First-principles data

Compound & Space group & Case & Theory & Result \\
\hline
monoclinic LiBa$_2$AlS$_4$ & P2$_1$/m, #11 & free carriers (electrons) & HSE06 + spin-orbit coupling & thermopower at 600 K for a doping level of 1e+18 cm⁻³ -499 uV/K; thermopower at 600 K for a doping level of 1e+19 cm⁻³ -303 uV/K; thermopower at 600 K for a doping level of 1e+20 cm⁻³ -128 uV/K \\
Mg2InSbN4 & Pmn21 & electrons & HSE06 + spin-orbit coupling & thermopower at 900 K for a doping level of 1e+18 cm⁻³ -428 uV/K; thermopower at 900 K for a doping level of 1e+19 cm⁻³ -236 uV/K; thermopower at 900 K for a doping level of 1e+20 cm⁻³ -86 uV/K \\
monoclinic Fe$_2$Pd$_5$Au$_5$ & C2/m, #12 & - & r2SCAN & Fe–Pd nearest-neighbor distance 2.69 Å; Pd–Au nearest-neighbor distance 2.74 Å; closest Au–Au contact distance 2.78 Å \\
La3Cu11 & Immm & - & r2SCAN & imaginary part of the interband dielectric function at 3 eV 11; imaginary part of the interband dielectric function at 5 eV 6.0 \\